According to r2SCAN, LaP3O9 (C2221, #20) has a highest linear electro-optical (Pockels) coefficient of 1.23 pm/V, a largest product of the cubed refractive index and the Pockels coefficient of 5.47 pm/V and a largest electro-optic n³r normalised to the permittivity along the field of 0.74 pm/V.

At the r2SCAN level, AlGaCu2Se2S2 (C2, #5) shows a highest linear electro-optical (Pockels) coefficient of 1.97 pm/V, a largest product of the cubed refractive index and the Pockels coefficient of 39.0 pm/V and a largest electro-optic n³r normalised to the permittivity along the field of 4.10 pm/V.

At the r²SCAN and r²SCAN+rVV10 level, Ca4Sb2S (I-42d, #122) shows a highest linear electro-optical (Pockels) coefficient of 2.59 pm/V, a largest product of the cubed refractive index and the Pockels coefficient of 58.1 pm/V and a largest electro-optic n³r normalised to the permittivity along the field of 1.33 pm/V.

At the r²SCAN and r²SCAN+rVV10 level, Cd4Te3Se (Pmm2, #25) shows a highest linear electro-optical (Pockels) coefficient of 5.98 pm/V, a largest product of the cubed refractive index and the Pockels coefficient of 119 pm/V and a largest electro-optic n³r normalised to the permittivity along the field of 11.3 pm/V.